Simulation summary

Within PET-OMAD, anharmonic (SCPH), at 300 K (on a structure that the potential relaxed and DFT didn't), rhombohedral NaAsTe2 (R-3m) (temperature: 300) is found to have a mean atomic volume at 300 K by SCPH with a machine-learned force field (MLFF) of 28.74 Å3/atom and a vibrational entropy at 300 K from SCPH with a machine-learning potential of 179.6 J/(mol K).
orthorhombic ZrGe (zirconium monogermanide) (Cmcm) (temperature: 300) was studied in PET-OMAD, anharmonic (SCPH), at 300 K, on a structure that the potential relaxed and DFT didn't, where its mean atomic volume at 300 K by SCPH with a machine-learned force field (MLFF) equals 18.52 Å3/atom and its vibrational entropy at 300 K from SCPH with a machine-learning potential equals 63.0 J/(mol K).